CuV2Te2O10 (P-1, No. 2) by r2SCAN+U -> largest spin moment within a sphere 0.73 μB